1. KLiTe (space group P63/mmc): rev-vdW-DF2 cell volume V 182.9 Å³, number of formula units Z 2
2. Hf5O2N5 (space group No. 12): r²SCAN cell volume V 277.9 Å³, number of formula units Z 2